Computed values

crystal	space group	functional	result
B3 Ba1 C2 N1	Amm2	r2SCAN meta-GGA	unit cell volume (14 atoms) 188.7 Å³; volume per atom 13.48 Å³
In2 P1 Sb1	P3m1	GGA-PBE	unit cell volume 125.0 Å³; number of formula units Z 1; volume per atom 31.26 Å³
Mg2Au3Bi	P4/mmm	GGA-PBEsol	unit cell volume 115.8 Å³; number of formula units Z 1
Al1 Be1 O5 Sc1 Zn1	Pc	r2SCAN meta-GGA	unit cell volume (Z = 4) 357.8 Å³; volume per atom 9.940 Å³